First-principles data

Formula  Functional  Remark  Electron barrier [eV]  Hole barrier [eV]
Er₂Pt/Ge (001) interface  r2SCAN with HSE06 band edges  this method failed its lab check; 4f levels left out  0.26  0.39
Ag₃Sn (001) [Pmmn] contact on ZrSiO₄ (110) [I4₁/amd]  r2SCAN+rVV10 with HSE06 band edges  this method failed a lab check: a barrier's change between two metals on one substrate  1.85  4.64
Ir2Si on Si(001), with segregated W  r2SCAN with HSE06 band edges  this method failed its lab check  0.71  0.41
Ta₅Ge₃ (211) [I4/mcm] contact on Th₃N₄ (0001) [R3̄m]  r2SCAN+rVV10 with HSE06 band edges  this method failed a lab check: a barrier's change between two metals on one substrate  0.789  1.45